First-principles data

compound; space group; theory; remark; result
Ge₂Si₁₁C; Imm2, No. 44; MACE-MPA-0 (machine-learned potential); -; cell volume V (Z = 2) 536.5 Å³
Ru₂Rh₃Co₃; P3m1, No. 156; PET-OMat-S (machine-learned potential); -; "cell volume V (8 atoms) 104.0 Å³; volume per atom 13.00 Å³"
Au₃InSnBi; R3, No. 146; r²SCAN; -; cell volume V (hexagonal axes, Z = 3) 420.7 Å³
Mg₃Sc₂Ru; P4/mmm, No. 123; r²SCAN+SOC; -; "cell volume V 125.6 Å³; number of formula units Z 1"
KCl; -; WC; -; "cell volume V 246.0 Å³; number of atoms in the cell 8; volume per atom 30.76 Å³"
Nb₂Pt₃Zn; P4/mmm, No. 123; r²SCAN+SOC; -; cell volume V (6 atoms) 92.82 Å³
Hf₄TlC₃; P6₃/mmc, No. 194; r²SCAN; -; cell volume V (16 atoms) 241.9 Å³
BiSb3O6; P213; HSE; -; "cell volume V 885.2 Å³; number of atoms in the cell 40; volume per atom 22.13 Å³"
MgIn₂; Cmmm, No. 65; r²SCAN; -; cell volume V (6 atoms) 145.5 Å³
InGa₂P₃; Imm2, No. 44; DFT-LDA; -; cell volume V (Z = 2) 257.7 Å³
C1b MgAgAs; -; r²SCAN+rVV10; -; "cell volume V (12 atoms) 245.0 Å³; volume per atom 20.42 Å³"
HfCoSi₂; Cmcm, No. 63; PET-OMat-S (machine-learned potential); -; "cell volume V (Z = 4) 231.6 Å³; volume per atom 14.48 Å³"
La₂Pd₄In₃Si; P4̄m2, No. 115; SevenNet-0 (machine-learned potential); -; "cell volume V 222.1 Å³; number of atoms in the cell 10; volume per atom 22.21 Å³"
Ca₅Pt₃Au₂; Cmcm, No. 63; r²SCAN; -; cell volume V (40 atoms) 949.6 Å³
Zr4Cu7Ga4; P-43m; r²SCAN; -; cell volume V (Z = 1) 229.7 Å³
Rb2PbCd2Se4; C2/m; HISS; -; "cell volume V 568.1 Å³; number of atoms in the cell 18"
V5Ni; P2/m; GGA-PBEsol; doubtful: it relaxed to a cell whose proportions differ from the given one's by over 8%; "cell volume V 74.73 Å³; number of atoms in the cell 6"
Na₂InYI₆; R3, No. 146; HSE; -; "cell volume V (hexagonal axes) 1266 Å³; number of atoms in the cell 30; volume per atom 42.20 Å³"
YRh₂AlGa; Fmm2, No. 42; GGA-PBEsol; -; "cell volume V 347.3 Å³; number of formula units Z 4"
zinc-blende ZnS; F-43m; r²SCAN; -; "cell volume V 156.6 Å³; number of atoms in the cell 8"
InGa₂BAs₄; R3m, No. 160; HSE; -; "cell volume V (hexagonal axes) 525.6 Å³; number of formula units Z 3; volume per atom 21.90 Å³"
Li₇Sc₂U₂N₈; I4/mmm, No. 139; r²SCAN; -; cell volume V (38 atoms) 513.4 Å³
LiCuTa₂O₆; R32, No. 155; GGA-PBEsol; -; cell volume V (hexagonal axes, 30 atoms) 323.4 Å³
α-Cr; -; GGA-PBE; doubtful; "cell volume V 23.05 Å³; number of atoms in the cell 2"
Li₂CaTiO₄; I4̄2m, No. 121; r²SCAN; -; cell volume V (Z = 2) 177.6 Å³
Ti₄CrN₄; I4/m, No. 87; SevenNet-l3i5 (machine-learned potential); -; "cell volume V 183.9 Å³; number of formula units Z 2"
CuAlSSe; Cc; r²SCAN; -; "cell volume V (16 atoms) 318.2 Å³; volume per atom 19.89 Å³"
Bi₂Ge₂O₇; Fd3̄m, No. 227; r²SCAN; -; "cell volume V 1049 Å³; number of formula units Z 8"
TlSbO₃; R3̄, No. 148; MACE-MPA-0 (machine-learned potential); -; "cell volume V (hexagonal axes) 604.3 Å³; number of atoms in the cell 30"
Pt₃Au₆ZnHg₂; Cmm2, No. 35; BEEF-vdW; -; "cell volume V 440.1 Å³; number of atoms in the cell 24; volume per atom 18.34 Å³"
spinel MgV₂O₄; -; GGA-PBE; not the ground state; cell volume V (Z = 8) 603.6 Å³
Bi2Sb2STe5; P2/m; r²SCAN+D3(BJ); -; "cell volume V 325.2 Å³; number of formula units Z 1"